First-principles data

DFT (r2SCAN) gives Ga2NdNi (Cmmm) a maximum ρλ over the transport axes of 45.6 ×10⁻¹⁶ Ω m².
r²SCAN+rVV10 predicts that Bi5La3Mn (P6_3/mcm) has a first-neighbor distance r(Mn–Bi) of 2.96 angstrom, a smallest bismuth–bismuth separation d_min of 3.25 angstrom and a first-neighbor distance r(La–Bi) of 3.25 angstrom.